At the r2SCAN+rVV10 level, monoclinic Au1 Ge1 Nb1 O5 [#14] shows a total spin moment of 0.00 μB per formula unit.

At the r²SCAN level, tetragonal Fe4 Hf1 P2 [#136] shows a total spin moment per formula unit of 9.20 μB.

According to optPBE-vdW, tetragonal Ni4 Rh1 [#139] has a net moment of 2.97 μB/formula unit.

According to r²SCAN, trigonal Cu2 Ga1 Ge1 [#164] has a net moment per formula unit of 0.00 μB.